DFT (r2SCAN) run on cubic GeAs4S8 in F-43m finished: electron band mass = 0.31 m_e
DFT (r2SCAN) run on monoclinic K3AgBr3I in Cm finished: electron band mass = 0.40 m_e
HLE17 run on NaBaSrO6I in F-43m finished: electron band mass = 0.63 m_e
HSE06+D3(BJ) run on monoclinic ordered HgSe0.5S0.5 in P2_1/m finished: electron band mass = 0.40 m_e